Calculated properties

Crystal & Symmetry & Case & Method & Remark & Result \\
\hline
(10-10) trigonal AlGeO3 surface & P-31m & terminated by AlO2 over Ge2O2 & DFT (r2SCAN) & - & unoccupied surface-state depth (Ec − Ess) 0.21 eV; isotropic part of the surface stress tensor (positive for tension) 1.6 N/m \\
tetragonal antimony trichloride difluoride & I-4 & - & r2SCAN+rVV10 & - & bulk modulus K 11 GPa \\
Ce2PuO6 & P-3m1 & - & DFT (r2SCAN) & - & 300 K effective density of valence-band states NV 2.9e+20 cm^-3; energy separation to the next valence band of the same spin 0.05 eV; depth of the opposite-spin valence-band top below the VBM 1.36 eV \\
rhombohedral RhZnLa2O6 & R-3 & - & DFT (r2SCAN) & - & 5d-projected local density of states at the Fermi level per eV per lanthanum atom 0.022; 4f-projected local density of states at the Fermi level per eV per lanthanum atom 0.007; 3d-projected local density of states at the Fermi level per eV per zinc atom 0.010; 4d-projected local density of states at the Fermi level per eV per rhodium atom 0.70; 2p-projected local density of states at the Fermi level per eV per oxygen atom 0.081 \\
orthorhombic Bi3Mg2La & Pmc2_1 & - & r2SCAN+rVV10 & - & g(EF) 0.11 per eV per atom \\
(100) monoclinic ethylenediammonium tetrachlorocadmate surface & P2_1/c & terminated by a half-occupied layer of Cd over Cl & r2SCAN+rVV10 & - & calculated Eg(surface) 3.86 eV \\
film of a-Ta2O5 on InP & - & - & r2SCAN with hybrid band edges & a learned potential made the glass; this method failed its lab check & ΔEc (Ta2O5 relative to InP) 1.889 eV; ΔEv (InP relative to Ta2O5) 2.46 eV \\
Mg2AsBr & I-42d & (101) surface & DFT (r2SCAN) & - & specific surface energy 0.4 J/m² \\
monoclinic PtLiNaO3 & P2_1/m & - & hybrid DFT (HSE06) & - & calculated bandgap energy 3.3 eV \\
orthorhombic Pt2IrMo & Pmm2 & - & DFT (r2SCAN) & - & heat of formation -0.2 eV per atom \\
monoclinic MnLaF5 & C2/c & - & r2SCAN+U & - & C46 -9.2 GPa \\
Ag2S2O7 & P-1 & - & r2SCAN shifted to the HSE06 gap & - & refractive index n for 589 nm light polarised at 49° to the c axis 1.75; n (λ = 589 nm, E at 30° to a) 1.75; refractive index n at 15° from [010] (λ = 589 nm) 1.76 \\